Y4Sn2Sb (space group I-42d) / DFT (r2SCAN) (remark: metallic, and in good metals electrons carry most of the heat) / bulk/shear modulus ratio 1.89 / compressional wave velocity 4.32 km s⁻¹ / shear wave velocity 2.41 km s⁻¹ / average elastic wave velocity vm 2.68 km s⁻¹ / Debye characteristic temperature 262 K / theoretical minimum κL 0.55 W/mK
Sr2Pd3InSn4 (space group P-4m2) / DFT (r2SCAN) / principal component of the electric field gradient at the strontium site 2.88 ×10²¹ V/m² / EFG asymmetry (Sr) 0.46 / abs(CQ) for Sr 21.3 MHz / highest pure quadrupole resonance frequency of strontium 3.48 MHz / principal component of the electric field gradient at the indium site -5.63 ×10²¹ V/m² / EFG asymmetry (In) 0.00
orthorhombic ZrPtGe(100)/tetragonal Sr3Ti2O7(001) interface / r²SCAN+rVV10 with HSE06 band edges (remark: this method failed a lab check: a barrier's change between two metals on one substrate) / n-type barrier height 0.00 eV / p-type barrier height 3.45 eV
RuTeSe (space group Pmn21) / DFT (PBEsol) / minimum optical phonon frequency ω_min at the Γ point (imaginary modes negative) 109.8 cm^-1